First-principles data

- spinel magnesium orthosilicate, ε_[111] = -3%, uniaxial: DFT (r2SCAN) lowest ω_opt(Γ) (< 0 if imaginary) 215.2 1/cm, lattice thermal conductivity (κxx + κyy + κzz)/3 at room temperature 39.47 W/mK, phonon thermal conductivity κph in the plane normal to c at room temperature 38.76 W/mK, lattice thermal conductivity parallel to c (300 K) 40.89 W/mK, isotropic average of the lattice thermal conductivity tensor at room temperature in the absence of isotopic disorder 40.93 W/mK; vs lab value: unstrained Mg2SiO4 (forsterite, Pnma): thermal conductivity = 5.573 W/(m K), thermal conductivity = 5.03 W/(m K) (293 K), thermal conductivity = 3.46 W/(m K) (ceramic)
- Cu2CdSnS2Se2 in C2, +1.5% biaxial strain in the (001) plane: SOGGA lowest ω_opt(Γ) (< 0 if imaginary) 50.24 1/cm
- molybdenum trioxide-II in P2₁/m, +1.5% [001] uniaxial strain, lateral dimensions fixed: rVV10 lowest ω_opt(Γ) (< 0 if imaginary) 88.65 1/cm
- ScGaCs₂O₄ in P2/m: DFT (r2SCAN) lowest ω_opt(Γ) (< 0 if imaginary) 14.66 1/cm, average electronic part of the relative permittivity 4.317, long-wavelength refractive index n∞ averaged over polarisation directions 2.078
- Cu₂PS₄ in I4̄2m, (001) biaxial strain, ε∥ = +2.4%, ε⊥ = 0: DFT (r2SCAN) lowest ω_opt(Γ) (< 0 if imaginary) 79.89 1/cm
- VSi2 in Cmcm: HSEsol lowest ω_opt(Γ) (< 0 if imaginary) 157.1 1/cm
- Cu₃Ti in Pm3̄m: DFT-PBEsol lowest ω_opt(Γ) (< 0 if imaginary) 137.5 1/cm
- SnPb₄Se₃Te₂ in R3m: PET-OMat-S (machine-learned potential) lowest ω_opt(Γ) (< 0 if imaginary) -25.16 1/cm